{"formula": "Cu1 Ga1 Hf1", "sg": "P-6m2, no. 187", "xc": "r2SCAN meta-GGA", "unit cell volume [Å³]": 96.30, "number of atoms in the cell": 6, "volume per atom [Å³]": 16.05}
{"formula": "tantalum mononitride", "sg": "P-62m, no. 189", "xc": "DFT (PBEsol)", "unit cell volume [Å³]": 67.45, "number of atoms in the cell": 6}
{"formula": "Co1 Ru2", "sg": "P-3m1, no. 164", "xc": "DFT (PBE)", "unit cell volume [Å³]": 38.86, "number of atoms in the cell": 3}
{"formula": "lead(IV) oxide", "sg": "P-3m1, no. 164", "xc": "r2SCAN meta-GGA", "unit cell volume [Å³]": 45.54, "number of atoms in the cell": 3, "volume per atom [Å³]": 15.18}
{"formula": "Hf1 Hg1 Zn1", "sg": "P63/mmc, no. 194", "xc": "r2SCAN meta-GGA", "unit cell volume (6 atoms) [Å³]": 110.8}
{"formula": "Th2TiWN6", "sg": "R3", "xc": "r2SCAN meta-GGA", "unit cell volume (hexagonal axes) [Å³]": 379.8, "number of atoms in the cell": 30}
{"formula": "Al1 As1 In2 P2", "sg": "I-4m2, no. 119", "xc": "DFT-LDA", "unit cell volume (Z = 2) [Å³]": 285.1, "volume per atom [Å³]": 23.76}
{"formula": "NaGaTe2", "sg": "I4/mcm", "xc": "vdW-DF-cx", "unit cell volume [Å³]": 452.3, "number of formula units Z": 4}
{"formula": "cobalt monoboride", "sg": "I41/amd, no. 141", "xc": "MACE-MPA-0 (machine-learned potential)", "unit cell volume [Å³]": 125.7, "number of formula units Z": 8, "volume per atom [Å³]": 7.856}
{"formula": "LiGaS2", "sg": "Amm2", "xc": "PET-MAD-S 1.6 (machine-learned potential)", "unit cell volume (8 atoms) [Å³]": 152.8, "volume per atom [Å³]": 19.10}
{"formula": "Al1 As1 In1 P1", "sg": "P3m1, no. 156", "xc": "DFT-LDA", "unit cell volume [Å³]": 93.80, "number of formula units Z": 1, "volume per atom [Å³]": 23.45}
{"formula": "In2MoO6", "sg": "I-42m", "xc": "HSE06 hybrid DFT", "unit cell volume (18 atoms) [Å³]": 231.4}
{"formula": "Li1 Pt2 Y1", "sg": "I4/mmm, no. 139", "xc": "r2SCAN meta-GGA", "unit cell volume (Z = 2) [Å³]": 140.4}
{"formula": "Cu2 S2 Sr1", "sg": "I4/mmm, no. 139", "xc": "PET-OMat-S (machine-learned potential)", "unit cell volume [Å³]": 179.7, "number of formula units Z": 2}
{"formula": "NbMoC2", "sg": "Pmm2", "xc": "SCAN", "unit cell volume (Z = 1) [Å³]": 43.98}
{"formula": "cobalt triphosphide", "sg": "Im-3, no. 204", "xc": "r2SCAN meta-GGA", "unit cell volume (Z = 8) [Å³]": 454.1, "volume per atom [Å³]": 14.19}
{"formula": "elpasolite Cs2KAlF6", "xc": "PET-OMat-S (machine-learned potential)", "unit cell volume [Å³]": 734.8, "number of formula units Z": 4}
{"formula": "As1 In3 P2", "sg": "I-4m2, no. 119", "xc": "PET-OMAD-S (machine-learned potential)", "unit cell volume (Z = 2) [Å³]": 315.8}
{"formula": "Ba2 Cd1 Sr1 Te4", "sg": "P2/m, no. 10", "xc": "PET-OMat-S (machine-learned potential)", "unit cell volume (Z = 1) [Å³]": 311.8, "volume per atom [Å³]": 38.97}
{"formula": "HfBeSi", "sg": "P63/mmc", "xc": "r2SCAN+rVV10", "unit cell volume [Å³]": 83.52, "number of atoms in the cell": 6}
{"formula": "SbTaO4", "sg": "Cmc21", "xc": "MACE-MPA-0 (machine-learned potential)", "unit cell volume (24 atoms) [Å³]": 346.0}
{"formula": "Cs1 O8 Te1 V2", "sg": "P-3, no. 147", "xc": "r2SCAN meta-GGA", "unit cell volume (Z = 1) [Å³]": 210.4}
{"formula": "SrLiSb", "sg": "P63/mmc", "xc": "DFT (PBEsol)", "unit cell volume [Å³]": 163.2, "number of atoms in the cell": 6}
{"formula": "In1 O6 Sc1 Y2", "sg": "R3, no. 146", "xc": "DFT (PBE)", "unit cell volume (hexagonal axes, 30 atoms) [Å³]": 407.3, "volume per atom [Å³]": 13.58}
{"formula": "Rh1 Si2 Y2", "sg": "P4/mbm, no. 127", "xc": "PET-OMAD-S (machine-learned potential)", "unit cell volume (Z = 2) [Å³]": 186.5}
{"formula": "Ag2 Hf1 O6 W1", "sg": "R-3, no. 148", "xc": "TPSSh", "unit cell volume (hexagonal axes, 30 atoms) [Å³]": 368.6}
{"formula": "cubic lanthanum orthoferrite", "xc": "CHGNet 0.3.0 (machine-learned potential)", "unit cell volume (Z = 1) [Å³]": 61.92}
{"formula": "molybdenum(IV) oxide", "sg": "Fd-3m, no. 227", "xc": "SevenNet-l3i5 (machine-learned potential)", "unit cell volume (Z = 16) [Å³]": 731.8}
{"formula": "Nb1 Pd6 W1", "sg": "Pmm2, no. 25", "xc": "r2SCAN meta-GGA", "unit cell volume [Å³]": 120.3, "number of atoms in the cell": 8, "volume per atom [Å³]": 15.04}
{"formula": "AlSi4C4N", "sg": "Pmn21", "xc": "r2SCAN meta-GGA", "unit cell volume [Å³]": 207.2, "number of formula units Z": 2}
{"formula": "Hg1 Pb4 S5", "sg": "I4, no. 79", "xc": "DFT (PBEsol)", "unit cell volume (20 atoms) [Å³]": 494.3}
{"formula": "As6 B5 Ga1", "sg": "Pmm2, no. 25", "xc": "r2SCAN meta-GGA", "unit cell volume [Å³]": 180.3, "number of atoms in the cell": 12}